Within r²SCAN, BaB<sub>5</sub>O<sub>7</sub>N in P2<sub>1</sub>, monoclinic is found to have a volume of the unit cell (28 atoms) of 233.8 Å³ and a volume per atom of 8.350 Å³.
Within LDA, Al<sub>2</sub>Ga<sub>3</sub>P<sub>5</sub> in Cm, monoclinic is found to have a unit-cell volume (20 atoms) of 397.1 Å³.
LiNiTe2 in R-3m was studied in AM05, where its unit-cell volume (hexagonal axes, Z = 3) equals 250.5 Å³ and its volume per atom equals 20.88 Å³.
SnZnN<sub>2</sub> in R3m, rhombohedral was studied in PBE+D3(BJ), where its cell volume V (hexagonal axes) equals 164.8 Å³ and its number of formula units Z equals 3.
Ga<sub>4</sub>ZnPd<sub>3</sub>Sr<sub>2</sub> in P-4m2, tetragonal was studied in GGA-PBEsol, where its unit cell volume (Z = 1) equals 195.8 Å³.
Within r²SCAN, Mn<sub>5</sub>C<sub>2</sub> in C2/c, monoclinic is found to have a unit cell volume (Z = 4) of 289.5 Å³.
GeAlSbSe in P3m1, trigonal was studied in r2SCAN+rVV10, where its cell volume V equals 110.9 Å³ and its number of formula units Z equals 1.
Ba3Ge4 in Cmmm was studied in r²SCAN, where its cell volume V (56 atoms) equals 1769 Å³.
rutile CrO<sub>2</sub> was studied in GGA-PBE, where its unit cell volume equals 57.72 Å³ and its number of formula units Z equals 2.
Within r²SCAN, PtCa<sub>4</sub> in Pm-3m, cubic is found to have a cell volume of 181.1 Å³ and a number of formula units Z of 1.
Within r²SCAN, Mo in Im-3m is found to have a volume of the unit cell of 31.40 Å³, a number of atoms in the cell of 2 and a volume per atom of 15.70 Å³.
Within r2SCAN+D4, Ga<sub>3</sub>Pr<sub>3</sub>Ge<sub>2</sub>O<sub>10</sub>S<sub>3</sub> in P-62c, hexagonal is found to have a conventional cell volume (Z = 2) of 648.9 Å³.